DFT results

Formula, Space group, Method, Result
SrBi3Fe3TiO12, R3, r2SCAN+U shifted to the HSE06 gap, RI (long-wavelength limit) 2.38; ε∞ 5.64; n at 589 nm 2.49; zero-frequency electronic birefringence Δn(0) 0.084; optical birefringence at 589 nm 0.106; Abbe number (νd) 16
GeC (germanium carbide), No. 44, vdW-DF2, mean density of states in a window of roughly ±0.2 eV centred on EF 0.244 states/eV per atom
sinnerite (Cu6As4S9), -, r2SCAN with HSE06 band edges, p-type pinning level above the valence band edge -0.60 eV; depth of the n-type pinning level below EC 0.57 eV
Sr2FeInO5, No. 36, r2SCAN+U, hull distance 42 meV/atom; ρ 5.72 g/cm^3